Computed values

| crystal | space group | method | remark | result |
|---|---|---|---|---|
| Sc4AlInN6 | Cmmm | DFT-r2SCAN | - | unit cell volume 267.9 Å³; number of formula units Z 2 |
| orthorhombic AlIn2GaAs2P2 | Pmm2, no. 25 | DFT-PBEsol | - | cell volume V 191.9 Å³; number of atoms in the cell 8 |
| rhombohedral KNbS3 (potassium niobium sulfide) | R3m, no. 160 | DFT-PBE | - | unit cell volume (hexagonal axes) 363.3 Å³; number of atoms in the cell 15 |
| Na2ZnCoF6 | P21/c | r2SCAN+U | - | cell volume (Z = 2) 232.6 Å³ |
| trigonal TmMgScCS2 | P3m1, no. 156 | DFT-r2SCAN | - | conventional cell volume (Z = 1) 101.3 Å³ |
| RbNaSnF6 | P-31c | DFT-r2SCAN | - | unit cell volume 338.2 Å³; number of atoms in the cell 18 |
| monoclinic RbK3Zn2Se4 (rubidium potassium zinc selenide) | Cm, no. 8 | DFT-PBEsol | - | volume of the unit cell 588.6 Å³; number of formula units Z 2 |
| CaF2-type NiSi2 | - | DFT-PBE | - | unit cell volume (Z = 4) 162.0 Å³ |
| orthorhombic Ba2Sr3CaSi2O10 | Cmcm, no. 63 | DFT-HSE06 | - | cell volume V 1050 Å³; number of formula units Z 4 |
| CsCl-type PuRu | Pm-3m, no. 221 | DFT-r2SCAN | - | unit-cell volume (2 atoms) 39.20 Å³ |
| tetragonal SiO2 | I-42d, no. 122 | DFT-r2SCAN | - | unit cell volume (36 atoms) 400.0 Å³ |
| hexagonal intermetallic CoPtFe6 | P-6m2, no. 187 | HISS | not the ground state | unit cell volume (Z = 1) 111.6 Å³ |
| trigonal Ba3SrTaNbSe9 | P3m1, no. 156 | DFT-r2SCAN | - | volume of the conventional unit cell (15 atoms) 471.2 Å³ |
| CsBrF2 | R-3m | DFT-r2SCAN | - | conventional cell volume (hexagonal axes) 371.5 Å³; number of atoms in the cell 12 |
| orthorhombic HfTi2Cr3Ge3 (hafnium titanium chromium germanide) | Pnma, no. 62 | DFT-r2SCAN | - | cell volume V 566.3 Å³; number of atoms in the cell 36 |
| tetragonal intermetallic Hf4WCr | P4/mmm, no. 123 | DFT-r2SCAN | - | volume of the unit cell (6 atoms) 117.8 Å³ |
| monoclinic Pb2VO2(SeO3)2Cl | P21, no. 4 | r2SCAN+D3 | - | volume of the unit cell (Z = 2) 434.6 Å³ |
| Mg15BeB144N16 | R3m | DFT-r2SCAN | - | volume of the unit cell (hexagonal axes) 4150 Å³; number of atoms in the cell 528; volume per atom 7.860 Å³ |
| orthorhombic Al2In2Sb3N | Cmm2, no. 35 | DFT (LDA) | - | unit cell volume 397.8 Å³; number of atoms in the cell 16 |
| monoclinic Ga3AlB2P6 | Cm, no. 8 | DFT-PBE | - | volume of the conventional unit cell 419.7 Å³; number of atoms in the cell 24; volume per atom 17.49 Å³ |
| Ru3Ni | P-6m2 | PET-OMAD-S (machine-learned potential) | - | unit cell volume 50.87 Å³; number of atoms in the cell 4 |
| TiTaWRu3 | P3m1 | r2SCAN+SOC | - | volume of the conventional unit cell 90.12 Å³; number of formula units Z 1 |
| Ti4In2CO | P-3m1 | r2SCAN+SOC | - | conventional cell volume 117.2 Å³; number of atoms in the cell 8 |
| tetragonal Li3Ge2 (lithium germanide) | P4/mbm, no. 127 | DFT-PBE | - | unit-cell volume 168.0 Å³; number of formula units Z 2 |
| orthorhombic intermetallic Mo2Ru3IrCo2 | Pmm2, no. 25 | DFT-r2SCAN | - | unit cell volume 106.1 Å³; number of atoms in the cell 8; volume per atom 13.26 Å³ |
| OsMo7S16 | Amm2 | r2SCAN+rVV10 | - | volume of the unit cell 869.8 Å³; number of atoms in the cell 48 |
| Ni3Se4 | R-3m | rev-vdW-DF2 | - | unit cell volume (hexagonal axes) 360.2 Å³; number of formula units Z 3 |
| MgIn3Ga2 | C2/m | DFT-r2SCAN | - | unit cell volume (Z = 4) 549.6 Å³ |
| trigonal VO2F | P31, no. 144 | r2SCAN+U | - | cell volume 287.5 Å³; number of atoms in the cell 24 |
| monoclinic TiTa2VS8 (titanium tantalum vanadium sulfide) | P2/m, no. 10 | rVV10 | - | unit cell volume (Z = 1) 234.6 Å³; volume per atom 19.55 Å³ |
| WC-type ZrSe | P-6m2, no. 187 | r2SCAN+rVV10 | - | unit cell volume (Z = 1) 39.86 Å³ |
| GeSi2O6 | C2 | DFT-r2SCAN | - | cell volume 232.4 Å³; number of formula units Z 2 |